Computed values

Tb3CuSnS7 [P63, hexagonal], Ni at the Sn position (Ni_Sn)
functional: HSE
remark: 4f levels left out
E_CBM - E(0/−1): 2.53 eV
E(−1/−2) - E_VBM: 0.77 eV
E_CBM - E(−1/−2): 1.79 eV
E(−2/−4) - E_VBM: 2.46 eV
E_CBM - E(−2/−4): 0.11 eV